Simulation summary

Q: What does PET-OMAD-S (machine-learned potential) give for monoclinic Pb2SiC (Cm, No. 8)?
A: The volume of the conventional unit cell (Z = 4) is 341.6 Å³.

Q: What does PET-OMat-S (machine-learned potential) give for monoclinic HfSn3S6Se2 (C2/m, No. 12)?
A: The unit-cell volume (24 atoms) is 601.1 Å³.

Q: What does r2SCAN+rVV10 give for tetragonal K2OsO2Cl4 (I4/mmm, No. 139)?
A: The volume of the unit cell is 404.8 Å³ and the number of atoms in the cell is 18.

Q: What does DFT (PBEsol) give for tetragonal LiCu2Si2 (I4/mmm, No. 139)?
A: The unit cell volume is 143.8 Å³, the number of atoms in the cell is 10 and the volume per atom is 14.38 Å³.

Task: estimate the hybrid DFT (HSE06) result for rhombohedral Ca4ZnAl2Si3Te2 (R3m, No. 160).
Answer: unit cell volume (hexagonal axes, Z = 3) 890.6 Å³

Task: estimate the optB88-vdW result for orthorhombic Cu6SnTeSe4S4 (Imm2, No. 44).
Answer: unit cell volume 690.2 Å³ and number of atoms in the cell 32

Task: estimate the DFT (r2SCAN) result for NbRh2Hg (Fmmm).
Answer: unit cell volume 254.9 Å³ and number of atoms in the cell 16

Task: estimate the r2SCAN+SOC result for tetragonal Ba2PdLi3Ga4 (P-4m2, No. 115).
Answer: volume of the conventional unit cell 232.0 Å³ and number of atoms in the cell 10

Q: What does DFT (PBEsol) give for rhombohedral Ti2CO (R3m, No. 160)?
A: The conventional cell volume (hexagonal axes, Z = 3) is 118.0 Å³ and the volume per atom is 9.832 Å³.

Q: What does DFT (PBEsol) give for trigonal LaIrCoO6 (P312, No. 149)?
A: The cell volume is 112.8 Å³, the number of formula units Z is 1 and the volume per atom is 12.54 Å³.

Q: What does DFT (r2SCAN) give for Hf24N23 (P31m)?
A: The conventional cell volume (47 atoms) is 556.9 Å³.

Q: What does DFT-LDA give for Ag5CuSn2 (Pmm2)?
A: The cell volume is 136.0 Å³, the number of formula units Z is 1 and the volume per atom is 17.01 Å³.

Task: estimate the DFT (r2SCAN) result for monoclinic Y2Ag2Ga3 (C2/m, No. 12).
Answer: volume of the unit cell (Z = 2) 281.5 Å³

Task: estimate the PET-MAD-S 1.6 (machine-learned potential) result for Li2MgCdBiSb (Pmm2).
Answer: cell volume 152.7 Å³, number of formula units Z 1 and volume per atom 25.45 Å³

Task: estimate the PET-MAD-S 1.6+D3(BJ) (machine-learned potential) result for Cd5ZnSe6 (R3).
Answer: cell volume V (hexagonal axes, 36 atoms) 980.3 Å³

Q: What does MACE-MPA-0 (machine-learned potential) give for CoSn2 (I4/mcm)?
A: The unit cell volume (12 atoms) is 222.8 Å³.

Task: estimate the DFT (PBEsol) result for orthorhombic LiMgGaO3 (Imm2, No. 44).
Answer: volume of the unit cell 106.6 Å³ and number of formula units Z 2

Q: What does PET-OMAD-S (machine-learned potential) give for rhombohedral HgInAsSe (R3m, No. 160)?
A: The cell volume (hexagonal axes) is 342.3 Å³ and the number of atoms in the cell is 12.

Q: What does r2SCAN+rVV10 give for Sn2WO4 (Pbam)?
A: The cell volume V is 426.4 Å³, the number of formula units Z is 4 and the volume per atom is 15.23 Å³.

Q: What does SevenNet-0 (machine-learned potential) give for orthorhombic Pb2TiSnO6 (Pmm2, No. 25)?
A: The volume of the conventional unit cell (Z = 1) is 137.8 Å³ and the volume per atom is 13.78 Å³.

Task: estimate the DFT (PBEsol) result for hexagonal Ni8AgAl3 (P-6m2, No. 187).
Answer: unit cell volume 139.8 Å³, number of formula units Z 1 and volume per atom 11.65 Å³

Q: What does DFT (r2SCAN) give for orthorhombic Cr4Mn3Ru (Pmmm, No. 47)?
A: The conventional cell volume (8 atoms) is 90.84 Å³ and the volume per atom is 11.35 Å³.

Q: What does PET-OMAD-S (machine-learned potential) give for monoclinic Sr4Mg4SnSb3 (Pm, No. 6)?
A: The unit cell volume (Z = 1) is 345.7 Å³.

Task: estimate the PBE+rVV10L result for 3R-tantalum disulfide.
Answer: unit cell volume (hexagonal axes, Z = 3) 177.7 Å³